Q: What does r2SCAN give for Al$_{3}$ScLa$_{12}$ (space group P4/mmm)?
A: The electron occupation of the 5d subshell per lanthanum atom is 2.4, the mean energy of the filled lanthanum 5d states measured from the Fermi level is -1.02 eV, the electron occupation of the 4f subshell per lanthanum atom is 0.1, the mean energy of the filled lanthanum 4f states measured from the Fermi level is -0.71 eV, the electron occupation of the 3d subshell per scandium atom is 1.5 and the mean energy of the filled scandium 3d states measured from the Fermi level is -0.68 eV.

Task: estimate the r2SCAN result for Ca3Ga2Si2 (space group Immm).
Answer: electron occupation of the 4s subshell per gallium atom 1.1, mean energy of the filled gallium 4s states measured from the Fermi level -7.27 eV, electron occupation of the 4p subshell per gallium atom 2.7, mean energy of the filled gallium 4p states measured from the Fermi level -3.10 eV, electron occupation of the 3p subshell per silicon atom 3.7 and mean energy of the filled silicon 3p states measured from the Fermi level -2.31 eV

Task: estimate the r2SCAN result for Pt3Ag4 (space group C2/m).
Answer: electron occupation of the 5d subshell per platinum atom 9.1, mean energy of the filled platinum 5d states measured from the Fermi level -2.75 eV, electron occupation of the 4d subshell per silver atom 9.8 and mean energy of the filled silver 4d states measured from the Fermi level -4.52 eV

Task: estimate the r²SCAN+U result for Mn3V(PO4)6 (space group R3).
Answer: electron occupation of the 3d subshell per manganese atom 4.7, mean energy of the filled manganese 3d states measured from the Fermi level -4.20 eV, electron occupation of the 3d subshell per vanadium atom 2.8, mean energy of the filled vanadium 3d states measured from the Fermi level -4.28 eV, electron occupation of the 3p subshell per phosphorus atom 1.0 and mean energy of the filled phosphorus 3p states measured from the Fermi level -5.14 eV

Task: estimate the r2SCAN result for Cu$_{4}$TiHf$_{2}$Si$_{4}$ (space group Immm).
Answer: electron occupation of the 3p subshell per silicon atom 3.3 and mean energy of the filled silicon 3p states measured from the Fermi level -4.18 eV

Q: What does r2SCAN give for Tl<sub>2</sub>ZnSnF<sub>6</sub> (space group #148)?
A: The electron occupation of the 5s subshell per tin atom is 1.8, the centre of gravity of the occupied Sn 5s states with respect to the top of the valence band is -3.57 eV, the electron occupation of the 5p subshell per tin atom is 0.8, the centre of gravity of the occupied Sn 5p states with respect to the top of the valence band is -5.21 eV, the electron occupation of the 2p subshell per fluorine atom is 5.7 and the centre of gravity of the occupied F 2p states with respect to the top of the valence band is -4.17 eV.

Q: What does r2SCAN give for Cu$_{2}$Ge (space group I4/mmm)?
A: The electron occupation of the 3d subshell per copper atom is 9.7, the mean energy of the filled copper 3d states measured from the Fermi level is -3.54 eV, the electron occupation of the 4s subshell per germanium atom is 1.6, the mean energy of the filled germanium 4s states measured from the Fermi level is -8.80 eV, the electron occupation of the 4p subshell per germanium atom is 3.2 and the mean energy of the filled germanium 4p states measured from the Fermi level is -4.29 eV.

Task: estimate the r2SCAN result for Ga$_{4}$IrRu$_{2}$Sr (space group R$\bar{3}$m).
Answer: electron occupation of the 4p subshell per gallium atom 2.2 and mean energy of the filled gallium 4p states measured from the Fermi level -3.36 eV